r2SCAN+rVV10 run on SrOsCl6 [R-3m] finished: max. atomic-sphere spin moment ms = 1.15 Bohr magnetons
r2SCAN+U run on Ni1 O6 Po1 Ra2 [R-3m] finished: max. atomic-sphere spin moment ms = 1.64 Bohr magnetons
r2SCAN run on Cu2 F5 [C2/c] finished: max. atomic-sphere spin moment ms = 0.97 Bohr magnetons, energy of the lowest competing magnetic order relative to the lowest altermagnetic order = -107 meV per magnetic atom
r2SCAN+U+rVV10 run on Br3 Fe1 Rb1 [C2/c] finished: max. atomic-sphere spin moment ms = 3.61 Bohr magnetons, energy of the lowest competing magnetic order relative to the lowest altermagnetic order = -1.0 meV per magnetic atom [measured: Br3 Fe1 Rb1 (P63cm): ordered moment = 2 μB (powder, for Fe, 4.5 K, collinear model, one-third of Fe moments zero, neutron diffraction)]
r2SCAN+U run on Ag3CoF6 [P21/c] finished: max. atomic-sphere spin moment ms = 3.08 Bohr magnetons, average spin splitting in the highest 1 eV of occupied states = 0.011 eV, mean spin splitting ⟨ΔEs⟩ of the empty bands (lowest 1 eV) = 0.010 eV, energy of the lowest competing magnetic order relative to the lowest altermagnetic order = 0.4 meV per magnetic atom
r2SCAN run on CsCmNb2O7 [Pmc21] finished: max. atomic-sphere spin moment ms = 6.37 Bohr magnetons, average spin splitting in the highest 1 eV of occupied states = 0.019 eV, mean spin splitting ⟨ΔEs⟩ of the empty bands (lowest 1 eV) = 0.007 eV, energy of the lowest competing magnetic order relative to the lowest altermagnetic order = 0.0 meV per magnetic atom
r2SCAN run on Na1 S2 Yb1 [R-3m] finished: max. atomic-sphere spin moment ms = 0.76 Bohr magnetons
r2SCAN run on LaFe2C3 [Cmcm] finished: max. atomic-sphere spin moment ms = 1.55 Bohr magnetons, energy of the lowest competing magnetic order relative to the lowest altermagnetic order = -95 meV per magnetic atom
r2SCAN run on BaRu(BO3)2 [R-3c] finished: max. atomic-sphere spin moment ms = 1.17 Bohr magnetons, average spin splitting in the highest 1 eV of occupied states = 0.006 eV, mean spin splitting ⟨ΔEs⟩ of the empty bands (lowest 1 eV) = 0.004 eV, energy of the lowest competing magnetic order relative to the lowest altermagnetic order = 0.5 meV per magnetic atom
r2SCAN+U run on Ba1 O15 V10 [Cmce] finished: max. atomic-sphere spin moment ms = 1.75 Bohr magnetons, energy of the lowest competing magnetic order relative to the lowest altermagnetic order = -0.1 meV per magnetic atom
r2SCAN run on Ag5 Gd1 Ra2 S6 [C2/m] finished: max. atomic-sphere spin moment ms = 6.96 Bohr magnetons
r2SCAN+U run on C1 F1 K1 Mn1 O3 [P-6c2] finished: max. atomic-sphere spin moment ms = 4.21 Bohr magnetons, energy of the lowest competing magnetic order relative to the lowest altermagnetic order = -2.8 meV per magnetic atom
r2SCAN run on Ba2 Ga3 Mn1 Pt4 [P-4m2] finished: max. atomic-sphere spin moment ms = 4.12 Bohr magnetons
r2SCAN+rVV10 run on NaReH2Cl8 [P-1] finished: max. atomic-sphere spin moment ms = 1.20 Bohr magnetons
r2SCAN+rVV10 run on PtF5 [C2/c] finished: max. atomic-sphere spin moment ms = 0.34 Bohr magnetons, energy of the lowest competing magnetic order relative to the lowest altermagnetic order = -3.5 meV per magnetic atom
r2SCAN run on B2 CeHg finished: max. atomic-sphere spin moment ms = 1.24 Bohr magnetons
r2SCAN run on Fe1 Si3 Zr3 [C2/m] finished: max. atomic-sphere spin moment ms = 1.88 Bohr magnetons
r2SCAN+U run on Co1 O6 Te1 Zn2 [C2/c] finished: max. atomic-sphere spin moment ms = 2.60 Bohr magnetons
r2SCAN run on F6 Ir1 Zn1 [P-31c] finished: max. atomic-sphere spin moment ms = 0.52 Bohr magnetons, average spin splitting in the highest 1 eV of occupied states = 0.006 eV, mean spin splitting ⟨ΔEs⟩ of the empty bands (lowest 1 eV) = 0.00 eV, energy of the lowest competing magnetic order relative to the lowest altermagnetic order = 0.0 meV per magnetic atom
r2SCAN+rVV10 run on UHBr2 [R3m] finished: max. atomic-sphere spin moment ms = 2.31 Bohr magnetons
r2SCAN+U run on Ba1 Co1 O6 Os1 [P312] finished: max. atomic-sphere spin moment ms = 0.42 Bohr magnetons
r2SCAN+U run on Cr1 Cs2 F6 In1 [Fm-3m] finished: max. atomic-sphere spin moment ms = 2.43 Bohr magnetons
r2SCAN run on Al1 Bi2 Ti8 [C2/m] finished: max. atomic-sphere spin moment ms = 0.82 Bohr magnetons
r2SCAN run on Cr1 S3 V1 [P2_1/m] finished: max. atomic-sphere spin moment ms = 2.69 Bohr magnetons
r2SCAN run on Ca3MgU2N6 [C2/m] finished: max. atomic-sphere spin moment ms = 0.85 Bohr magnetons
r2SCAN run on Co1 Mn1 W1 [Imma] finished: max. atomic-sphere spin moment ms = 2.64 Bohr magnetons, average spin splitting in the highest 1 eV of occupied states = 0.123 eV, mean spin splitting ⟨ΔEs⟩ of the empty bands (lowest 1 eV) = 0.15 eV, energy of the lowest competing magnetic order relative to the lowest altermagnetic order = 130 meV per magnetic atom
r2SCAN run on Ce1 Np1 S4 [P4/mmm] finished: max. atomic-sphere spin moment ms = 2.94 Bohr magnetons
r2SCAN run on Ag3 Au1 F8 [C222] finished: max. atomic-sphere spin moment ms = 0.33 Bohr magnetons
r2SCAN run on Cu5 Ni4 [I4/mmm] finished: max. atomic-sphere spin moment ms = 0.50 Bohr magnetons
r2SCAN+U run on Na1 O9 Pu2 Rb3 [P-3m1] finished: max. atomic-sphere spin moment ms = 1.31 Bohr magnetons
r2SCAN run on Ba1 Mn2 O8 [Fddd] finished: max. atomic-sphere spin moment ms = 2.22 Bohr magnetons
r2SCAN+U run on Bi1 Mg2 Mn1 O6 [Cmcm] finished: max. atomic-sphere spin moment ms = 1.49 Bohr magnetons